In3GaAs2Sb2 (Cm, no. 8)
functional: LDA
conventional cell volume: 466.2 Å³
number of formula units Z: 2
volume per atom: 29.14 Å³

V4Mo3 (R-3m)
functional: r2SCAN
cell volume V (hexagonal axes, 21 atoms): 297.5 Å³

BiSb3Se6 (Cm, no. 8)
functional: PBE+D3
cell volume (Z = 2): 555.6 Å³
volume per atom: 27.78 Å³

KLaTe2 (R-3m, no. 166)
functional: PBEsol
unit-cell volume (hexagonal axes, 12 atoms): 452.0 Å³

RbKAuBi (Pnma, no. 62)
functional: r2SCAN+rVV10
conventional cell volume (16 atoms): 580.0 Å³

Mg2ZrO4 (C2/m, no. 12)
functional: r2SCAN
unit-cell volume (14 atoms): 180.0 Å³

Ni2CuIn (F-43m, no. 216)
functional: r2SCAN
conventional cell volume (Z = 4): 208.4 Å³
volume per atom: 13.02 Å³

Ti2Si2N4SO (Cm, no. 8)
functional: PBE
volume of the conventional unit cell: 269.2 Å³
number of atoms in the cell: 20